Ti4NO (I41md) by PBEsol+DMFT => largest screened d-shell local moment in the paramagnetic phase 0.096 μB, largest instantaneous d-shell magnetic moment 1.582 μB, quasiparticle mass renormalisation 1.201
La2V2B3 (C2/m) by r²SCAN => heat of formation -0.12 eV/atom
K2ReH9 (P-62m) by r²SCAN, corrected for spin-orbit coupling => calculated VBM–CBM gap 5.55 eV
SrPdSn2 (Cmcm) by r²SCAN => number of electrons in occupied 4d states per Pd atom 9.4, mean energy of the filled palladium 4d states measured from the Fermi level -3.33 eV, number of electrons in occupied 5s states per Sn atom 1.5, mean energy of the filled tin 5s states measured from the Fermi level -7.44 eV, number of electrons in occupied 5p states per Sn atom 3.0, mean energy of the filled tin 5p states measured from the Fermi level -2.55 eV
La4O4TeS (Cmmm) by r²SCAN+D4 => minimum optical phonon frequency ω_min at the Γ point (imaginary modes negative) 53.60 cm⁻¹, average ε_∞ 5.668, orientationally averaged refractive index in the long-wavelength limit 2.381
V7Se12 (C2/m) by r²SCAN+rVV10 => d_NN(V–Se) 2.48 Å
NiGe (P6/mmm) by r²SCAN => heat of formation -0.17 eV/atom
MnMoO4 (I-4) by HSE06 => calculated direct gap E_g^dir 4.42 eV
Sr8Mn2PtN8 (C2/m) by r²SCAN => Sr-4d N(E_F) per eV per Sr atom 0.15, Mn-3d N(E_F) per eV per Mn atom 0.96, Pt-5d N(E_F) per eV per Pt atom 0.81, N-2p N(E_F) per eV per N atom 0.41
Ti6Sn2P (P-62m) by r²SCAN => density of states at the Fermi energy including spin-orbit interaction 0.66 per eV per atom
zinc-blende Si0.5Sn0.5, +1.5% biaxial (111) strain at constant perpendicular cell length by evGW0@r²SCAN => calculated VBM–CBM gap 0.83 eV
ordered Hf0.5Zr0.5O2 (Pc), V_O-H_i, chemically ordered alloy by PBE0 => binding energy of the complex for V_O^{••} + H_i^{•} → (V_O–H_i)^{•••} (positive = bound) -0.13 eV, binding energy of the complex for V_O^{×} + H_i′ → (V_O–H_i)′ (positive = bound) 0.75 eV, binding energy of the complex for V_O′ + H_i′ → (V_O–H_i)′′ (positive = bound) 0.67 eV, binding energy of the complex for V_O′′ + H_i′ → (V_O–H_i)′′′ (positive = bound) 0.56 eV
AgCu2TaSe4 (P-42m), point defect W_Ta by r²SCAN+rVV10 with HSE06 band edges => number of singly occupied orbitals in the +1 charge state 0.00, number of singly occupied orbitals in the 0 charge state 1, number of singly occupied orbitals in the -1 charge state 2
ZnAlON (Pmc21), holes by HSE06 + SOC => S at carrier concentration 1e+18 cm⁻³ and T = 600 K 705 μV/K, S at carrier concentration 1e+19 cm⁻³ and T = 600 K 507 μV/K, S at carrier concentration 1e+20 cm⁻³ and T = 600 K 312 μV/K, S at carrier concentration 1e+21 cm⁻³ and T = 600 K 134 μV/K
SiC (C2/m), -1.2% [100] uniaxial strain by HSE06 => minimum optical phonon frequency ω_min at the Γ point (imaginary modes negative) 228.2 cm⁻¹
TeO2 (Pnma) by r²SCAN+rVV10 => distance to the convex hull 69 meV atom⁻¹, cohesive energy per atom 3.79 eV/atom, crystal density 6.24 g cm⁻³, DFT+SOC formation energy -1.033 eV/atom [measured: TeO2 (P41212): cohesive energy 241.8 kcal/mol, formation enthalpy -77.69 kcal/mol, or -1.123 eV/atom (298 K); TeO2 (paratellurite, P41212): density 5.9 g/cm³ (single crystal, 293 K)]
Co2Ta9S6 (P-62m) by r²SCAN => D(E_F) 0.37 per eV per atom
Fm-3m TaC(100) on Pm-3m RuAl(100) by r²SCAN+rVV10 => interfacial work of separation 4.32 J m⁻², shortest interfacial contact distance 2.10 Å, work function of the film minus that of the substrate -0.869 eV
Y8Au3Te4Se (R-3m) by r²SCAN+rVV10 => heat of formation -1.36 eV/atom
AuScO2 (R-3m) by r²SCAN (remark: with spin-orbit coupling) => energy relative to competing phases 32 meV atom⁻¹
Ni2PdSn4 (P1) by r²SCAN => volume per atom 18.7 Å3/atom
HfTaNb2 (P4/mmm) by r²SCAN => density of states at the Fermi energy including spin-orbit interaction 1.47 per eV per atom, E_coh (SOC) 6.50 eV/atom
CrMoAs2 (Pmc21) by HSE06 => DOS within ~0.2 eV of E_F 0.408 states/eV per atom
Ca2LaRuO6 (P-1) by r²SCAN => main component V_zz of the EFG tensor at La -7.75 ×10²¹ V/m², asymmetry parameter of the electric field gradient at La 0.24, La NQCC (absolute value) 38.6 MHz, highest nuclear quadrupole resonance frequency of lanthanum 8.22 MHz